Simulation summary

| compound | space group | case | functional | remark | binding energy (positive means attraction) for Ti_Mo′′ + V_Mo′ → (Ti_Mo-V_Mo)′′′ [eV] |
|---|---|---|---|---|---|
| 2H-MoS2 | P63/mmc | Ti on Mo's site next to a vacancy of Mo | DFT-r2SCAN | Ti_Mo–v_Mo(-3) may not be converged | -0.11 |